Calculated properties

crystal, space group, functional, remark, magnetic moment [μB/formula unit]
tetragonal Au₂O₂Sr, "I4₁/amd, no. 141", r2SCAN, -, 0.00
rhombohedral I₆InNa₂Pu, "R3, no. 146", r²SCAN+U, -, 5.0
tetragonal CaMnO₂, "P4/mmm, no. 123", PBEsol, not the ground state, 3.24
Cd4Fe6O13, Fmm2, PBE+U, -, 0.00
orthorhombic Ru₂Si₃Y₃, "Cmcm, no. 63", r2SCAN, -, 0.00
rhombohedral Ba₂IP, "R-3m, no. 166", r²SCAN+rVV10, -, 0.00
hexagonal B₃S₆Sc, "P6₃/m, no. 176", r²SCAN+rVV10, -, 0.00
tetragonal Co₂CrS₄, "P-42m, no. 111", N12-SX, another spin order may be lower, 4.00